First-principles data

compound, space group, system, theory, remark, result, experiment
double perovskite WCoCa2O6, -, -, PBEsol+DMFT, -, largest persistent d-electron local moment in the paramagnet 2.832 μ_B; maximum instantaneous local moment of a d shell 2.868 μ_B, -
Zr2Ir6B, Fm-3m, "(100) surface, ending in Ir4B over Zr2Ir2 and, on the other side, ending in Zr2Ir2 over Ir4B", r2SCAN, -, mean surface excess energy per unit area 2.98 J/m^2; mean direction-averaged surface stress (tensile positive) 3.7 N/m, -
HfO2, Pca21, vacancy of Hf next to a vacancy of O, r2SCAN, the host may rearrange around v_Hf–v_O(0); v_Hf can rearrange into a lower defect, E_bind (isolated defects minus complex) for (v_Hf–v_O)^0 formed from v_Hf^2- + v_O^2+ 2.17 eV, -
Zr3FeGa3Ge2, P-62m, -, r2SCAN, -, mean Bader basin volume V_Bader of Zr 15.1 Å³; mean Bader basin volume V_Bader of Fe 14.5 Å³; mean Bader basin volume V_Bader of Ga 16.0 Å³; mean Bader basin volume V_Bader of Ge 22.3 Å³, -
SnGa4Sb2Te, I-42m, -, HSE06+D3, -, volume 28 A^3/atom, -
ordered CuGa0.5Al0.5S2, I-4, "under uniaxial strain of +3% in the [110] direction, other dimensions fixed", HSE06, -, theoretical band gap 2.5 eV, -
copper vanadium oxide CuVO4, Imma, 300 K, r2SCAN+rVV10, -, phonon frequency at 50% of cumulative κ_lat (grain size 100 nm) 133 1/cm; phonon frequency at 90% of cumulative κ_lat (grain size 100 nm) 346 1/cm, -
rubidium silver copper iodide RbAgCu2I4, I222, -, r2SCAN+rVV10, -, volume 35 A^3/atom, -
SrAgTe2, I4/mmm, -, r2SCAN+rVV10, -, mean Bader charge on silver atoms 0.07 e; mean Bader charge on strontium atoms 1.46 e; mean Bader charge on tellurium atoms -0.77 e, -
TlMoF6, C2/m, -, r2SCAN+U, -, ΔE_f -2.5 eV per atom, -
ordered ZnSe0.875S0.125, F-43m, -, r2SCAN, -, Fröhlich-model mass m* of valence-band holes 0.65 m0; electron Fröhlich mass 0.14 m0, -
Cs2NiH6, Fm-3m, -, r2SCAN, -, distance between the nearest nickel and hydrogen atoms 1.50 Å; distance between the nearest cesium and hydrogen atoms 3.18 Å, -
Y2TeSe2, Immm, -, r2SCAN+SOC, -, magnitude of the valence-band spin splitting 0.00 meV; valence-band spin-splitting constant 0.00 eV Å; spin splitting of the conduction band 0.00 meV; coefficient α of the linear-in-k spin splitting in the conduction band 0.00 eV Å, -
NiAuIn2, P-3m1, -, r2SCAN, -, spectral width of the indefinite-permittivity range 0.00 eV; mean imaginary part of the interband dielectric function from 800 to 2500 nm 28, -
intermetallic HfTa2W3, P-3m1, -, PBEsol, -, ab-plane ρ × λ 6.349 10⁻¹⁶ Ω m²; c-axis resistivity scaling figure of merit (ρ_0λ) 7.455 10⁻¹⁶ Ω m²; Poisson's ratio from the Hill-averaged bulk and shear moduli 0.364; isotropic aggregate V_P 4.289 km/s; S-wave velocity of the polycrystalline material 1.981 km/s; θ_D from elastic constants 258.9 K, -
cadmium tin sulfide CdSnS2, C2/m, -, PET-OMat-S (machine-learned potential), -, lowest optical phonon frequency at Γ (imaginary shown as negative) 33.10 1/cm, -
intermetallic HfTi3Al3, P6_3/m, -, r2SCAN, -, Hf 5d PDOS at E_F (states/eV/Hf atom) 0.49; Ti 3d PDOS at E_F (states/eV/Ti atom) 0.78; Al 3p PDOS at E_F (states/eV/Al atom) 0.11, -
lead manganese protactinium oxide PbMnPaO6, C2, -, r2SCAN, -, volume 13 A^3/atom, -
C6H14Cl4N4, Pnnm, -, r2SCAN+rVV10, -, shear modulus 9.4 GPa; modulus of elasticity in tension 25.2 GPa; Poisson's ratio 0.34; mass density 1.68 g/cc; modulus of hydrostatic compression 25.0 GPa; universal anisotropic index 3.3, -
face-centered cubic hafnium, -, -, r2SCAN, -, mean Bader charge on hafnium atoms 0.03 e, -
DyAl3(BO3)4, R32, -, r2SCAN, -, K_0 207 GPa, -
intermetallic IrCu15, P-6m2, -, HSE12s, -, theoretical band gap 0.0 eV, -
Ba2Ir0.267Sn0.733O4, I4/mmm, substitutionally disordered alloy, r2SCAN, -, average sphere-integrated spin moment magnitude per Ir atom 0.46 μ_B, -
HgLiPO4, P-42_1m, -, r2SCAN+rVV10, -, square root of the per-axis mean-square displacement (MSD) of Li at 0 K 0.081 Å; square root of the per-axis mean-square displacement (MSD) of Hg at 0 K 0.035 Å; square root of the per-axis mean-square displacement (MSD) of P at 0 K 0.042 Å; square root of the per-axis mean-square displacement (MSD) of O at 0 K 0.062 Å, -
ordered GeS0.4Se0.6, I4/mmm, -, PBEsol, -, theoretical band gap 0.0 eV, -
cubic Laves phase Fe2Y, -, -, HSE06, -, lattice parameter along the a axis 7.549 Å, a = 7.372 Å
Rh2AgCu3, P4/mmm, -, HSE06, doubtful, lowest optical phonon frequency at Γ (imaginary shown as negative) 76.33 1/cm, -
NbW3Mo8, Cmmm, -, r2SCAN, -, DOS at E_F 0.47 per eV per atom, -
intermetallic YNi2Al, Pmma, -, r2SCAN, -, interband part of Im ε(ω) at a photon energy of 3 eV 11; interband part of Im ε(ω) at a photon energy of 5 eV 7.2, -
sodium hexafluoroniobate, Fm-3m, -, SevenNet-0 (machine-learned potential), -, volume 19 A^3/atom, -
Rb2MnO3, Cmcm, -, r2SCAN+U, -, ΔE_f -1.8 eV per atom, -
magnesium nickel germanide MgNiGe, Pnma, -, r2SCAN, -, EFG tensor eigenvalue V_zz for Mg -0.90 ×10²¹ V/m²; EFG asymmetry parameter η at the Mg site 0.50; unsigned quadrupole coupling constant (QCC) of Mg 4.32 MHz; highest NQR transition frequency for Mg 1.24 MHz; EFG tensor eigenvalue V_zz for Ni 3.01 ×10²¹ V/m²; EFG asymmetry parameter η at the Ni site 0.69, -